DFT results

intermetallic CuAu4Al (Cmmm) was studied in r2SCAN, where its states at the Fermi level equals 0.30 per eV per atom.
the lithium manganese hafnium selenide Li3Mn2HfSe6 (C2/m) was studied in r2SCAN, where its states at Fermi level with spin-orbit coupling equals 0.33 per eV per atom.
YPt3(100) on a magnesium tetraboride (101) substrate was studied in r²SCAN+rVV10, where its shortest distance across equals 2.07 Å and its interface dipole equals 2.03 eV.
Within r²SCAN with HSE06 band edges, O vacancy in Ca3SbBO3 (P63/mmc) is found to have a transition level above valence band (+2/+1) of 0.42 eV, a transition level below conduction band (+2/+1) of 2.48 eV, a transition level above valence band (+1/0) of 0.77 eV and a transition level below conduction band (+1/0) of 2.13 eV.
Within PBEsol, Rb2LiCrH6 (P-3m1) is found to have a mean electron mass of 1.44 electron masses.
In experiments on ZnWO4 (wolframite, P2/c), the highest zone-centre phonon is 906.9 cm⁻¹ (298 K, highest Raman-active mode, Ag; infrared modes not listed, Raman spectroscopy). Within r²SCAN+rVV10, zinc tungstate (C2/c) (remark: without LO-TO splitting) is found to have a top optical phonon of 914 cm⁻¹.
Within r2SCAN, Dy2CuO4 (I4/mmm) is found to have a density of states within about 0.2 eV of the Fermi level of 0.511 states/eV per atom, a spin polarisation near the Fermi level of -83.89 % and a largest spin moment on one atom of 4.876 μB.
Within r2SCAN, Ba7Ru4O15Cl2 (R-3m) is found to have an energy of formation of -2.28 eV per atom.